DFT results

crystal & space group & functional & result \\
\hline
Mg4B6O12S & I-43m, No. 217 & r2SCAN meta-GGA & quadrupole coupling size (B) 0.133 MHz; highest NQR line (B) 0.067 MHz; field gradient Vzz (O) 9.61 ×10²¹ V/m²; field gradient's asymmetry (O) 0.58; quadrupole coupling size (O) 5.95 MHz; highest NQR line (O) 1.69 MHz \\
NbCoZn & P-62m & r2SCAN meta-GGA & quadrupole coupling size (Zn) 5.43 MHz; highest NQR line (Zn) 1.52 MHz \\
AlH3 & Fd-3m & r2SCAN meta-GGA & quadrupole coupling size (H) 0.088 MHz; highest NQR line (H) 0.070 MHz \\
SnBiLaO6 & P-31c, No. 163 & r2SCAN meta-GGA & quadrupole coupling size (Bi) 115 MHz; highest NQR line (Bi) 19.1 MHz; field gradient Vzz (Sn) 4.13 ×10²¹ V/m²; field gradient's asymmetry (Sn) 0.00; field gradient Vzz (O) -8.36 ×10²¹ V/m²; field gradient's asymmetry (O) 0.89 \\
Pd3NiSb2 & Ibam, No. 72 & r2SCAN meta-GGA & quadrupole coupling size (Sb) 110 MHz; highest NQR line (Sb) 32.8 MHz \\
ThCaK2F8 & I-4m2, No. 119 & r2SCAN meta-GGA & quadrupole coupling size (Th) 274 MHz; highest NQR line (Th) 82.2 MHz; field gradient Vzz (F) 2.97 ×10²¹ V/m²; field gradient's asymmetry (F) 0.17 \\
MgLa2As2 & P4/mbm, No. 127 & r2SCAN+rVV10 & quadrupole coupling size (Mg) 4.47 MHz; highest NQR line (Mg) 1.34 MHz; field gradient Vzz (As) 9.81 ×10²¹ V/m²; field gradient's asymmetry (As) 0.22; quadrupole coupling size (As) 73.7 MHz; highest NQR line (As) 37.2 MHz \\
Ti4CP2N & P-3m1, No. 164 & r2SCAN meta-GGA & quadrupole coupling size (N) 0.036 MHz; highest NQR line (N) 0.027 MHz \\
C10H6Cl4GaNSe2 & P-1, No. 2 & r2SCAN+rVV10 & quadrupole coupling size (Ga) 8.01 MHz; highest NQR line (Ga) 4.10 MHz \\
LaGeSe3 & P2_1/c, No. 14 & r2SCAN+rVV10 & quadrupole coupling size (Ge) 28.2 MHz; highest NQR line (Ge) 4.61 MHz \\
PdKCs2F6 & I4/mmm, No. 139 & r2SCAN meta-GGA & quadrupole coupling size (K) 1.65 MHz; highest NQR line (K) 0.825 MHz \\
TiCrBiO6 & P4_2nm, No. 102 & r2SCAN+U & quadrupole coupling size (Cr) 3.44 MHz; highest NQR line (Cr) 1.87 MHz; field gradient Vzz (Ti) -2.49 ×10²¹ V/m²; field gradient's asymmetry (Ti) 0.65; quadrupole coupling size (Ti) 14.9 MHz; highest NQR line (Ti) 3.05 MHz \\